compound  symmetry  method  result
Rb2CuFeCl6  Fm-3m  r2SCAN+U  valence-band separation E$_{v1}$ − E$_{v2}$ within the VBM spin channel 0.22 eV
Gd$_{3}$NbO$_{7}$  No. 62  DFT (r2SCAN)  valence-band separation E$_{v1}$ − E$_{v2}$ within the VBM spin channel 0.09 eV
MnCr$_{2}$TeO$_{8}$  No. 65  r2SCAN+U  valence-band separation E$_{v1}$ − E$_{v2}$ within the VBM spin channel 0.03 eV
Na$_{3}$In$_{2}$CrO$_{6}$  No. 12  r2SCAN+U  valence-band separation E$_{v1}$ − E$_{v2}$ within the VBM spin channel 0.08 eV
Fr$_{2}$VCl$_{5}$  No. 123  r2SCAN+U+rVV10  valence-band separation E$_{v1}$ − E$_{v2}$ within the VBM spin channel 0.00 eV
NH$_{4}$NiMoSe$_{4}$  No. 1  r2SCAN+rVV10  valence-band separation E$_{v1}$ − E$_{v2}$ within the VBM spin channel 0.32 eV
Rb$_{4}$U$_{3}$O$_{10}$  No. 65  r2SCAN+U  valence-band separation E$_{v1}$ − E$_{v2}$ within the VBM spin channel 0.00 eV; energy distance to the opposite-spin VBM 0.47 eV
MgSc$_{2}$MoO$_{6}$  No. 1  r2SCAN+U  valence-band separation E$_{v1}$ − E$_{v2}$ within the VBM spin channel 0.02 eV